Calculated properties

Calculations on LuInAl2O6 in P-3m1, No. 164 with SevenNet-l3i5 (machine-learned potential) yield a unit cell volume of 113.4 Å³ and a number of formula units Z of 1.
With PBE, we obtain for Cs2KMnF6 in Fm-3m, No. 225 a unit cell volume of 779.2 Å³ and a number of atoms in the cell of 40.
Calculations on DyAl3 in Pm-3m with PBEsol yield a unit cell volume of 74.19 Å³, a number of formula units Z of 1 and a volume per atom of 18.55 Å³.
With SevenNet-0 (machine-learned potential), we obtain for In3Al4As4P3 in R3m, No. 160 a unit cell volume (hexagonal axes, 42 atoms) of 1037 Å³ and a volume per atom of 24.70 Å³.
With r2SCAN+U, we obtain for ZnFeP2O7 in P21/c, No. 14 a unit cell volume of 491.9 Å³ and a number of atoms in the cell of 44.
Calculations on Zr2Pd2InP in I-42d, No. 122 with r²SCAN yield a unit cell volume (Z = 4) of 476.4 Å³.
With PBE, we obtain for In3AlGa2N6 in C2/m, No. 12 a unit cell volume (Z = 2) of 267.7 Å³.
Calculations on GeGa2Se2Te2 in I-4m2, No. 119 with LDA yield a unit cell volume of 326.2 Å³ and a number of atoms in the cell of 14.
With HSE06, we obtain for KNa2Au3P2 in R-3m, No. 166 a unit cell volume (hexagonal axes) of 571.9 Å³ and a number of formula units Z of 3.
Calculations on W4Mo in R-3m, No. 166 with MACE-MPA-0 (machine-learned potential) yield a unit cell volume (hexagonal axes, 15 atoms) of 239.3 Å³.
With PBEsol, we obtain for Ir2CuPd in F222 a unit cell volume (16 atoms) of 216.2 Å³.
With MACE-MPA-0 (machine-learned potential), we obtain for Ho2CF2 in P-3m1, No. 164 a unit cell volume (Z = 1) of 73.72 Å³.